Simulation summary

Cu2HgGeSe2S2 (space group C2), (1 1 0) facet, terminated by S over Cu by r2SCAN -> vacuum work function 6.1 eV
KPb2BiCl8 (space group P2/m) by r2SCAN+rVV10 -> E above hull 65 meV atom⁻¹, atomisation energy per atom 3.16 eV/atom, ρ_calc 4.14 g/cm3, ΔE_f with SOC -1.394 eV/atom
ilmenite-type ZnSnO3 (space group R-3), interstitial hydrogen atom (H_i) by r2SCAN with HSE06 band edges -> charge-state transition level (+/0) referenced to the VBM 3.34 eV, charge-state transition level (+/0) under the CBM 0.02 eV
C12H14N4O6 (space group P-1) by r2SCAN+rVV10 -> VB1–VB2 splitting 0.45 eV
Ba2LaAg5S6 (space group C2/m) by r2SCAN -> elastic constant C11 74.3 GPa, elastic constant C12 39.5 GPa, elastic constant C13 39.6 GPa, elastic constant C22 96.6 GPa, elastic constant C23 36.0 GPa, elastic constant C33 104 GPa
Mo3GeSi5 (space group I4mm), +2% biaxial strain in the (110) plane, other dimensions held by PBEsol+DMFT -> largest long-lived d-shell local moment in the paramagnetic state 0.054 μ_B, maximum equal-time d-shell moment 1.693 μ_B, quasiparticle mass renormalization 1.060
Mg4Ir2GeSi (space group P-6m2) by r2SCAN -> EFG tensor eigenvalue V_zz for Ge 18.5 ×10²¹ V/m², asymmetry parameter of the electric field gradient at Ge 0.00, abs(C_Q) for Ge 87.6 MHz, highest-frequency Ge NQR line 14.6 MHz, EFG tensor eigenvalue V_zz for Si 6.72 ×10²¹ V/m², asymmetry parameter of the electric field gradient at Si 0.00
Rb2ScSi4O10F (space group I4/m) by r2SCAN -> Pugh ratio (K/G) 1.89, longitudinal sound velocity 6.65 km s⁻¹, transverse wave speed c_T 3.71 km s⁻¹, average sound velocity 4.13 km s⁻¹, Debye temperature (Θ_D) 501 K, amorphous limit of the lattice thermal conductivity 1.3 W/m-K